MACE-MPA-0 (machine-learned potential) predicts that monoclinic La<sub>2</sub>ZnTiO<sub>6</sub> [P2<sub>1</sub>/c, #14] has a unit cell volume (20 atoms) of 254.0 Å³.
MACE-MPA-0+D3(BJ) (machine-learned potential) predicts that tetragonal Zn<sub>2</sub>GeTe<sub>4</sub> [I-42m, #121] has a unit cell volume (14 atoms) of 416.2 Å³.